LiNdSe2 [P3m1] by r2SCAN+rVV10 -> unit-cell volume (Z = 1) 107.9 Å³
Ba2AsVN4 [P4mm, No. 99] by PBEsol -> unit-cell volume 124.1 Å³, number of atoms in the cell 8